First-principles data

1. Ag3YbCl6 (P-1, triclinic): r2SCAN+rVV10 closest Ag–Cl contact distance 2.60 Å, closest Yb–Cl contact distance 2.61 Å